Simulation summary

Ta2ZrHfO8 [Pm] / r2SCAN / volume of the conventional unit cell 132.6 Å³ / number of formula units Z 1 / volume per atom 11.05 Å³
NiCo2Ag [Pmm2] / PBE / cell volume V (4 atoms) 50.90 Å³ / volume per atom 12.73 Å³
PtPdS2 [P4_2/m] / r2SCAN+rVV10 / conventional cell volume (Z = 4) 273.1 Å³ / volume per atom 17.07 Å³
Sn2Pd4LaBa [P-6m2] / r2SCAN / unit cell volume (Z = 1) 193.8 Å³
PtYAs [P6_3/mmc] / PBE / unit cell volume 123.6 Å³ / number of formula units Z 2
NiSc2O4 [P-1] / r2SCAN+U / unit cell volume 233.9 Å³ / number of atoms in the cell 21
tetragonal perovskite barium titanium oxide / rigid-ion Morse (force field) (remark: doubtful) / conventional cell volume (Z = 1) 64.12 Å³ / volume per atom 12.82 Å³
cubic zinc telluride / PBEsol / cell volume V (Z = 4) 223.5 Å³
Ca2SnO4 (dicalcium stannate) [P-62m] / r2SCAN / unit cell volume (Z = 3) 266.7 Å³
PbK2Se2O8 [R-3m] / PBEsol / unit cell volume (hexagonal axes) 593.2 Å³ / number of atoms in the cell 39 / volume per atom 15.21 Å³
Na5PS4Br2 [Amm2] / r2SCAN+rVV10 / volume of the conventional unit cell (24 atoms) 589.9 Å³
PbZn2CuNi2 [P4/nmm] / r2SCAN / volume of the unit cell (Z = 2) 182.3 Å³
Mg2H2O3 [P-3m1] / HSE06+D3 / unit-cell volume (7 atoms) 58.31 Å³ / volume per atom 8.329 Å³
Cr6C [C2/m] / r2SCAN / volume of the conventional unit cell 975.2 Å³ / number of formula units Z 12 / volume per atom 11.61 Å³
B11 CuTi / PBE / volume of the conventional unit cell (Z = 2) 57.94 Å³ / volume per atom 14.48 Å³
Ni3Al (trinickel aluminide) [Fm-3m] / PBEsol / cell volume 175.3 Å³ / number of formula units Z 4 / volume per atom 10.96 Å³